DFT results

Ca6MoO8 (space group I4/mmm), Ca 2p core level, reference: calcium, in space group 225 | r2SCAN | initial state part of the shift: -2.50 eV